DFT results

With r²SCAN, we obtain for intermetallic Sc3Pd2In [No. 123] a bulk modulus of 98 GPa.
With r²SCAN, we obtain for intermetallic Li3Pu2Rh4 [No. 164] a bulk modulus of 102 GPa.
Calculations on intermetallic V2NiAu [No. 123] with r²SCAN yield a bulk modulus of 163 GPa.
Calculations on Ba3Sb2O [No. 55] with r²SCAN+rVV10 yield a bulk modulus of 36 GPa.
Calculations on TiCoNiZn [F-43m] with r²SCAN yield a bulk modulus of 170 GPa.
With r²SCAN, we obtain for Sc6RuBi2 [P-62m] a bulk modulus of 74 GPa.
Calculations on low-temperature Mn4Al11 with r²SCAN yield a bulk modulus of 92 GPa.
Calculations on W2P3 [P-6m2] with optPBE-vdW yield a bulk modulus of 173 GPa.
Calculations on intermetallic TaRhNi [No. 194] with HSE06 yield a bulk modulus of 266 GPa.
Calculations on intermetallic Mg3RhAg2 [No. 123] with LDA yield a bulk modulus of 95 GPa.
Calculations on Li10Ca2Te3Se4 [No. 164] with r²SCAN+rVV10 yield a bulk modulus of 36 GPa.
When BeAl2O4 (Pnma) is measured, the bulk modulus is 242 GPa (olivine, single crystal, 300 K, isothermal, K' fixed at 4, natural sample, high-pressure X-ray diffraction). Calculations on olivine-type BeAl2O4 with r²SCAN+D3 yield a bulk modulus of 240 GPa.
With PBEsol, we obtain for TiNb3C2P2 [No. 156] a bulk modulus of 232 GPa.
Calculations on intermetallic MoNiIr [No. 11] with r²SCAN yield a bulk modulus of 296 GPa.
Calculations on intermetallic Ca3Ga [No. 11] with r²SCAN yield a bulk modulus of 23 GPa.
With r²SCAN, we obtain for intermetallic Ta2ZnAl3 [No. 194] a bulk modulus of 166 GPa.
With r²SCAN, we obtain for intermetallic Dy3Zn11 [No. 71] a bulk modulus of 86 GPa.
Calculations on PbCu2WO6 [Cmcm] with r²SCAN+U yield a bulk modulus of 82 GPa.
With PBEsol, we obtain for Ir7Ni2 [P-31m] (on the lattice of Co7Ni2) a bulk modulus of 1040 GPa.
With r²SCAN, we obtain for In4S3 [Pnma] a bulk modulus of 22 GPa.
With r²SCAN, we obtain for the yttrium copper platinum oxide YCu3Pt4O12 [No. 204] a bulk modulus of 225 GPa.
With r²SCAN, we obtain for the zirconium aluminum carbide ZrAlC2 [No. 123] a bulk modulus of 197 GPa.
With PBEsol, we obtain for Ir2Bi2SeS [No. 4] a bulk modulus of 140 GPa.
Calculations on intermetallic NbCo6Al5 [No. 65] with r²SCAN yield a bulk modulus of 179 GPa.
Calculations on LaMgIn4O8 [R3m] with r²SCAN yield a bulk modulus of 136 GPa.
With r²SCAN, we obtain for intermetallic V6MoMn [No. 123] a bulk modulus of 147 GPa.
Calculations on Mg2La2CuAgP4 [No. 8] with PBEsol yield a bulk modulus of 80 GPa.
Calculations on Mn5SiB2 [No. 140] with r²SCAN yield a bulk modulus of 164 GPa.
With r²SCAN, we obtain for intermetallic YCu3Zn2 [No. 65] a bulk modulus of 111 GPa.
Calculations on CaAg4ZnIn2 [R-3m] with r²SCAN yield a bulk modulus of 56 GPa.
With r²SCAN, we obtain for the magnesium silver phosphide MgAgP [No. 215] a bulk modulus of 81 GPa.
Calculations on intermetallic Zr4ZnGa3 [No. 25] with r²SCAN yield a bulk modulus of 120 GPa.